- La-Rh-In compound La2Rh4In3 (No. 64): r2SCAN density 9.26 g/cm^3, formation energy with respect to competing phases -21 meV per atom, E_coh per atom 4.83 eV/atom, DOS(EF) 0.42 per eV per atom
- SnMgAsP (No. 24): r2SCAN+rVV10 density 3.97 g/cm^3, formation energy with respect to competing phases 3 meV per atom, E_coh per atom 3.37 eV/atom
- LaSiTe3 (No. 148): r2SCAN density 4.82 g/cm^3, formation energy with respect to competing phases 74 meV per atom, E_coh per atom 4.03 eV/atom
- D019 Rh3Mo (No. 194): r2SCAN density 12.00 g/cm^3, formation energy with respect to competing phases -45 meV per atom, E_coh per atom 5.75 eV/atom, DOS(EF) 0.84 per eV per atom